DFT results

C₅H₄O₄ (Cmcm, orthorhombic) by r2SCAN+rVV10 → E_hull 450 meV/atom, atomisation energy per atom 4.92 eV/atom, density ρ 1.67 g/cm3
CdTe (Pnma, orthorhombic) by r2SCAN+rVV10 → E_hull 79 meV/atom, atomisation energy per atom 2.35 eV/atom, density ρ 6.04 g/cm3, formation energy per atom including spin-orbit coupling -0.430 eV/atom; vs measured: CdTe (F-43m): cohesive energy 99 kcal/mol, formation enthalpy -93 kJ/mol; CdTe (cubic, F-43m): density 5.87 g/cm³ (300 K)